Computed values

compound & space group & case & method & remark & result \\
\hline
BeZnS$_2$ & #115 & ε_[100] = +1%, uniaxial & PBEsol on HSE06 bands+SOC & doubtful & electron mobility at 300 K (mean over directions) 129.0 cm²/(V s); electron mobility at 300 K (along the stress) 111.3 cm²/(V s); electron mobility at 300 K (across the stress, on average) 137.8 cm²/(V s); hole mobility at 300 K (mean over directions) 98.09 cm²/(V s); hole mobility at 300 K (along the stress) 34.26 cm²/(V s); hole mobility at 300 K (across the stress, on average) 130.0 cm²/(V s) \\
Cd$_2$ZnS$_3$ & #36 & H in an interstitial position & r2SCAN+rVV10, against HSE06's band edges & - & interstitial hydrogen's donor level below the conduction-band bottom 0.55 eV; defect's acceptor level, above the valence-band top 1.99 eV; defect's deepest level, from the nearer band edge 0.55 eV \\
Li$_2$PtH$_2$ & #139 & - & PBEsol & - & resistivity at 300 K of a square wire 8 nm wide, with spin-orbit coupling 13.1 μΩ cm \\
HfTi$_2$C & #65 & - & PET-MAD, quasi-harmonic to first order (on a structure that the potential relaxed and DFT didn't) & - & mean linear thermal expansion at 300 K by a learned potential 6.3 10⁻⁶/K; mean linear thermal expansion from 300 to 1000 K by a learned potential 7.2 10⁻⁶/K; mean Grüneisen parameter at 300 K by a learned potential 1.14; thermal expansion along a at 300 K by a learned potential 1.2 10⁻⁶/K; thermal expansion along b at 300 K by a learned potential 10.5 10⁻⁶/K; thermal expansion along c at 300 K by a learned potential 7.3 10⁻⁶/K \\